Simulation summary

With GGA-PBEsol, we obtain for scheelite-type lutetium orthoarsenate (temperature: 300, grain: 20) a PBEsol phonon thermal conductivity in the c direction at room temperature from the Boltzmann transport equation of 6.43 W/m-K.

Calculations on tetragonal silver aluminum ditelluride [I$\bar{4}$2d] (temperature: 300) with GGA-PBEsol yield a PBEsol phonon thermal conductivity in the c direction at room temperature from the Boltzmann transport equation of 2.04 W/m-K.